[PBE] Li2NiSn2 (space group I4_1/amd, No. 141): net moment per formula unit = 0.00 μB
[r²SCAN] BaNi2F6 (space group Fm-3m, No. 225): magnetic moment = 0.00 μB/formula unit
[r²SCAN] BaV3O8 (space group P21/m): magnetic moment = 0.00 μB/formula unit
[OFR2] Fe4Co8In3Ga (space group Pm-3m, No. 221) (remark: another spin order may be lower): magnetic moment = 20.41 μB/formula unit
[r²SCAN+U] Fr2NiMnF6 (space group R3m, No. 160): total magnetic moment = 2.0 μB per formula unit
[PBEsol] Nd2Li3Ag (space group R-3m, No. 166) (remark: another spin order may be lower): magnetic moment = 8.68 μB per formula unit
[PBE] Co3Ni3Cd2N2 (space group Pmmm, No. 47) (remark: another spin order may be lower): net magnetic moment = 3.49 μB per formula unit
[PBE+D3(BJ)] HfVSe4 (space group P2/m, No. 10): total magnetic moment = 1.14 μB per formula unit
[HSE06] LaTiAl2O6 (space group R32, No. 155) (remark: another spin order may be lower): total magnetic moment = 1.0 μB/formula unit
[HSE06] Tl3TaO4 (space group Pmn2_1, No. 31): total spin moment = 0.00 μB per formula unit
[r²SCAN] Ag2AuSn5P6 (space group P-3m1, No. 164): net magnetic moment = 0.00 μB/formula unit
[TPSS] NiCr2Se4 (space group Fd-3m) (remark: doubtful): magnetic moment = 4.37 μB per formula unit
[r²SCAN] Al2B5 (space group Cmmm): magnetic moment per formula unit = 0.00 μB
[PBEsol+SOC] Mn4Al3GaGe4 (space group I4mm) (remark: another spin order may be lower): magnetic moment per formula unit = 8.39 μB
[rVV10] TiRhCoSn (space group F-43m, No. 216) (remark: not the ground state): net magnetic moment = 1.91 μB per formula unit
[r²SCAN+U] BaSr4O5 (space group C2/m, No. 12): total magnetic moment = 0.00 μB per formula unit
[r²SCAN+rVV10] BaPrCuS3 (space group Cmcm, No. 63) (remark: 4f moments left out): magnetic moment per formula unit = 0.00 μB
[PBE] ScTiC2 (space group R-3m, No. 166): magnetic moment = 0.00 μB/formula unit
[r²SCAN] KNa7 (space group Fm-3m, No. 225): total magnetic moment = 0.00 μB per formula unit
[r²SCAN+U] Ba2CuSn2F14 (space group C2/c, No. 15): magnetic moment = 1.00 μB per formula unit
[r²SCAN+rVV10] K4Li3Be3(BF4)F12 (space group Cc, No. 9): magnetic moment per formula unit = 0.00 μB
[r²SCAN] YNi2Si2 (space group I4/mmm, No. 139): magnetic moment = 0.00 μB/formula unit
[HSE06] FeCo4Pt6Rh (space group Pmm2, No. 25) (remark: another spin order may be lower): magnetic moment = 16.10 μB/formula unit
[r²SCAN+rVV10] La5RhTe4 (space group C2/m) (remark: the magnetic order is undecided): total magnetic moment per formula unit = 0.3 μ_B